Simulation summary

At the r²SCAN level, Ga/Mn site exchange in Mn$_3$GaC [#221] (charge: 0) shows a formation energy of a pair of neighbouring anti-site defects of 1.81 eV. According to r²SCAN+U, MgZnCoF$_6$ [#163] has a shortest Mg–F bond length of 2.02 Å, a shortest Zn–F bond length of 2.03 Å and a shortest Co–F bond length of 2.04 Å. According to r²SCAN+rVV10, fcc Au(100) on a perovskite SrBiO$_3$(010) substrate, coincidence cell 2 (remark: this method failed a lab check: work of separation) has a work of separation of 1.30 J/m². According to r²SCAN, LiIr$_3$ [#44] has a bulk modulus B$_0$ of 267 GPa. At the r²SCAN level, BaBiO(BO3) [Pnma] shows an elastic compliance constant s$_{11}$ at T = 0 K of 19.3 1/TPa, an elastic compliance constant s$_{22}$ at T = 0 K of 5.68 1/TPa, an elastic compliance constant s$_{33}$ at T = 0 K of 16.7 1/TPa, an elastic compliance constant s$_{12}$ at T = 0 K of -0.81 1/TPa, an elastic compliance constant s$_{13}$ at T = 0 K of -8.16 1/TPa and an elastic compliance constant s$_{23}$ at T = 0 K of -1.63 1/TPa. According to PBEsol+DMFT at 600 K with U = 6.5 eV and a fixed double counting, paramagnetic, TiPdSb [#216] (u: 6.5, double counting: fixed, bands: pbesol, kelvin: 600) has a calculated paramagnetic-phase band gap from dynamical mean-field theory of 0.0 eV, a DMFT mass enhancement 1/Z of 1.77, a Sommerfeld coefficient γ per formula unit from DMFT of 21.2 mJ/(mol K²), a largest screened local moment along one axis from paramagnetic DMFT of 0.78 μB and a largest unscreened (instantaneous) local moment along one axis within DMFT of 1.77 μB. At the DD-RSH-CAM level, a Sr atom occupying a Ga lattice site (Sr$_\text{Ga}$) in α-gallium(III) nitride shows a ZPL position for electron capture by a center of charge 0 of 2.15 eV, a relaxation energy for electron capture in charge state 0 of 0.71 eV, an avg. phonon energy (e⁻ capture at q = 0) of 53 meV, a lower bound on the HR factor for electron capture at charge 0 of 13.2, a configuration-coordinate crossing-point barrier for electron capture by the 0 charge state of 0.74 eV and an emission peak energy for radiative electron capture in charge state 0 of 1.44 eV. At the HSE06 level, AgBeAuSiTe4 [I-4] shows a calculated minimum direct energy gap of 1.32 eV, a volumetric mass density of 6.40 g cm⁻³ and an energy above the lowest-energy combination of other phases of 26 meV per atom. According to r²SCAN+U, perovskite samarium manganite has a root mean square displacement (RMSD) of Sm along the crystallographic a axis at 298 K of 0.065 Å, an rms vibrational amplitude of Sm in the b direction at 298 K of 0.065 Å, a 298 K rms displacement ⟨u_c²⟩^(1/2) of samarium atoms of 0.069 Å, a root mean square displacement (RMSD) of Mn along the crystallographic a axis at 298 K of 0.070 Å, an rms vibrational amplitude of Mn in the b direction at 298 K of 0.058 Å and a 298 K rms displacement ⟨u_c²⟩^(1/2) of manganese atoms of 0.060 Å. According to r²SCAN+D4, a C$_4$S$_2$F$_{12}$(1 1 -1) slab [#14] has a specific surface energy of 0.09 J/m². At the r²SCAN level, CaInAlS$_4$ [#63] shows a zz component of the Ca electric-field-gradient tensor in its principal axis system of 1.18 ×10²¹ V/m², a Ca quadrupolar asymmetry parameter η$_Q$ of 0.98, a modulus of the calcium nuclear quadrupole coupling e²Qq/h of 1.17 MHz, a highest ν$_{NQR}$(Ca) of 0.224 MHz, a zz component of the In electric-field-gradient tensor in its principal axis system of 7.93 ×10²¹ V/m² and an In quadrupolar asymmetry parameter η$_Q$ of 0.63. According to r²SCAN, ZnBeGe$_2$N$_4$ [#82] has a highest linear electro-optical (Pockels) coefficient of 0.19 pm/V, a max. electro-optic FOM (n³r) of 2.28 pm/V and a maximum n³r/ε with ε along the applied field of 0.24 pm/V.